Calculated properties

DFT (LDA) run on L12 HfPt3, -2.25% biaxial strain in the (001) plane finished: lowest Γ-point phonon frequency excluding acoustic modes (imaginary reported as negative) = 110.8 1/cm
MACE-MPA-0 (machine-learned potential) run on trigonal Na2TeO3 [P321] finished: lowest Γ-point phonon frequency excluding acoustic modes (imaginary reported as negative) = -58.62 1/cm
DFT (r2SCAN) run on trigonal In3GaB2Sb6 [P3m1] finished: lowest Γ-point phonon frequency excluding acoustic modes (imaginary reported as negative) = 25.67 1/cm
r²SCAN+D3(BJ) run on trigonal Cd2Mg2SSe3 [P3m1] finished: lowest Γ-point phonon frequency excluding acoustic modes (imaginary reported as negative) = 30.23 1/cm, orientationally averaged electronic relative permittivity εr,∞ = 4.997, polarization-averaged long-wavelength refractive index = 2.235
DFT (PBEsol) run on orthorhombic Ti-Nb-Mo compound TiNb2Mo3 [Cmmm] finished: lowest Γ-point phonon frequency excluding acoustic modes (imaginary reported as negative) = 133.1 1/cm
PET-OMat-S (machine-learned potential) run on tetragonal Ca2YFe3O8 (calcium yttrium iron oxide) [P4/mmm] finished: lowest Γ-point phonon frequency excluding acoustic modes (imaginary reported as negative) = 21.47 1/cm
EAM (force field) run on rhombohedral W-Ti compound W4Ti3 [R3m] finished: lowest Γ-point phonon frequency excluding acoustic modes (imaginary reported as negative) = 116.0 1/cm
DFT (PBEsol) run on tetragonal Li2ZnGeS4 [I-42m] finished: lowest Γ-point phonon frequency excluding acoustic modes (imaginary reported as negative) = 103.9 1/cm, orientationally averaged electronic relative permittivity εr,∞ = 5.202, polarization-averaged long-wavelength refractive index = 2.281, double refraction (ne − no) = -0.131
DFT (PBEsol) run on orthorhombic CaO3 (calcium oxide) [Aea2], +1% biaxial strain in the (001) plane finished: lowest Γ-point phonon frequency excluding acoustic modes (imaginary reported as negative) = 86.38 1/cm, orientationally averaged electronic relative permittivity εr,∞ = 3.265, polarization-averaged long-wavelength refractive index = 1.807
DFT (PBEsol) run on monoclinic HfSnGe2O8 [C2/m] finished: lowest Γ-point phonon frequency excluding acoustic modes (imaginary reported as negative) = 86.14 1/cm, orientationally averaged electronic relative permittivity εr,∞ = 4.692, Tr(κL)/3 at room temperature with zero isotopic mass variance = 16.32 W/m-K, polarization-averaged long-wavelength refractive index = 2.166
DFT (PBEsol) run on tetragonal CsLi2TeBr [I4mm] finished: lowest Γ-point phonon frequency excluding acoustic modes (imaginary reported as negative) = 49.99 1/cm, orientationally averaged electronic relative permittivity εr,∞ = 3.962, orientation-averaged phonon thermal conductivity at room temperature = 0.685 W/m-K, in-plane (⊥ c) lattice thermal conductivity at room temperature = 0.853 W/m-K, c-axis lattice thermal conductivity at room temperature = 0.350 W/m-K, Tr(κL)/3 at room temperature with zero isotopic mass variance = 0.693 W/m-K
SevenNet-l3i5 (machine-learned potential) run on Ti2RhPtGa2 [P-6m2] finished: lowest Γ-point phonon frequency excluding acoustic modes (imaginary reported as negative) = 28.47 1/cm